Simulation summary

According to DFT (r2SCAN), Ca2MnRh4As3 (calcium manganese rhodium arsenide) (P-4m2) has an elastic constant (C11) of 171 GPa, an elastic constant (C12) of 97.7 GPa, an elastic constant (C13) of 110 GPa, an elastic constant (C33) of 191 GPa, an elastic constant (C44) of 49.2 GPa and an elastic constant (C66) of 55.2 GPa.
According to r2SCAN+U+rVV10, K2MnBr2Cl2 (Immm) has an energy above hull of 47 meV/atom and a density of 3.04 g/cm³.
According to DFT (r2SCAN), the (11-20) face of AuPd2InSn2 intermetallic (P-3m1) (slab thickness = 9.1 Å) has a surface energy of 0.69 J/m².
According to DFT (r2SCAN), MnPd5Au2 intermetallic (I4/mmm) has a formation energy of -0.24 eV per atom.
According to HSE06+BSE, KCd2F5 (potassium cadmium fluoride) (Immm) has a binding energy of the lowest direct exciton of 1.108 eV, an energy of the lowest bright exciton of 4.545 eV and a refractive index at 589 nm with excitons of 1.593.
At the DFT (r2SCAN) level, CsCuPSe3 (P2_1/c) shows a shear modulus of 7 GPa and a Young's modulus of 19 GPa.
At the DFT-PBEsol level, HfTiV4Mo2N4 (Pmm2) (1 + 1 superlattice) shows a formation energy of -0.92 eV per atom.
According to PET-OMAD-S (machine-learned potential), Ta8Al intermetallic (I4/mmm) has a lowest optical phonon at the zone centre (negative if imaginary) of 56.47 cm⁻¹.
At the DFT (r2SCAN) level, FeIr3 intermetallic (P6_3/mmc) shows a states at the Fermi level per eV per atom of its element (Fe 3d) of 0.43 and a states at the Fermi level per eV per atom of its element (Ir 5d) of 0.81.
At the r2SCAN+U+rVV10 level, CeMnInCl6 (cerium manganese indium chloride) (P-31c) shows an electron density of states mass of 34 m_e, an effective density of conduction states at 300 K of 5e+21 per cm³, a distance to the next conduction band of its spin of 0.00 eV, a distance to the conduction bottom of the other spin of 0.79 eV, a hole density of states mass of 25 m_e and an effective density of valence states at 300 K of 3.1e+21 per cm³.
At the DFT (r2SCAN) level, Zr2BeSi (zirconium beryllium silicide) (P2_1/m) shows a density of 5.34 g/cm³, an energy above competing phases of -4 meV/atom, a cohesive energy of 5.64 eV/atom and a states at Fermi level of 0.59 per eV per atom.
At the r2SCAN+U level, KSr2UO5 (Immm) shows a sizes of spin moments (with spin-orbit coupling, U) of 0.84 μB.
According to DFT (r2SCAN), the O-terminated diamond(110)/PdCu3 interface has an interface energy of 2.02 J/m².
According to PET-MAD-S 1.6 (machine-learned potential), neutral C_{i} in MgZr3C2 (magnesium zirconium carbide) (P6_3/mmc) (pure-element reservoirs, 36-atom supercell) has a formation energy of -0.08 eV.
At the DFT (r2SCAN) level, Zr6CoRh5 intermetallic (Immm) shows a states at the Fermi level per eV per atom of its element (Zr 4d) of 0.80, a states at the Fermi level per eV per atom of its element (Co 3d) of 0.29 and a states at the Fermi level per eV per atom of its element (Rh 4d) of 0.63.
According to DFT (r2SCAN), La3Co4Ga2 intermetallic (C2/m) has a volume of 20.1 Å³ per atom.
At the r2SCAN with HSE06 band edges level, Va_{Hf} in ordered BaHf0.5Ti0.5O3 (P4mm) (remark: further charges may be stable) shows a unpaired electrons (charge +2) of 0.00, a unpaired electrons (charge +1) of 1, a unpaired electrons (charge 0) of 2 and a unpaired electrons (charge -4) of 0.00.
According to r2SCAN, of the electrons alone, at long wavelengths, ZrAuIn (F-43m) has a birefringence of 0.000 and a refractive index of 4.550.
According to DFT (r2SCAN), La2Ni4Ga5 intermetallic (Fmmm) has a states at the Fermi level per eV per atom of its element (La 5d) of 0.47, a states at the Fermi level per eV per atom of its element (La 4f) of 0.070, a states at the Fermi level per eV per atom of its element (Ni 3d) of 0.42, a states at the Fermi level per eV per atom of its element (Ga 4s) of 0.026 and a states at the Fermi level per eV per atom of its element (Ga 4p) of 0.30.
At the DFT (r2SCAN) level, Ca2MgSn intermetallic (Fm-3m) shows a plasma frequency of 3.00 eV, a rms Fermi velocity of 4.88 ×10⁵ m/s and a resistivity times mean free path of 30.7 ×10⁻¹⁶ Ω m².
At the DFT-PBEsol level, CaP2GeO6 (R-3) (remark: doubtful: the cell's symmetry or starting geometry may have kept it from a lower structure) shows a calculated band gap of 0.00 eV.
According to DFT (r2SCAN), HfZrNb2Sn2 (I4mm) has a states at Fermi level with spin-orbit coupling of 0.47 per eV per atom.
At the PET-OMat-S (machine-learned potential) level, AgCo4 intermetallic (I4/m) shows a volume of 12.3 Å³ per atom.
At the DFT (r2SCAN) level, Ca2Cu15Ag2 intermetallic (R-3m) shows a states at the Fermi level of 0.30 per eV per atom.